DFT results

[DFT-HSE06] orthorhombic As1 Sm1 Te1 (Pnma, no. 62) (remark: 4f levels left out): calculated electronic band gap = 0.5 eV
[DFT-r2SCAN] orthorhombic O20 Sn7 Ti3 (Cmmm, no. 65): electron Fröhlich coupling constant = 2.95, polaron binding energy for electrons = 245 meV, polaronic electron mass = 3.3 m_0, mean polar LO phonon energy = 80 meV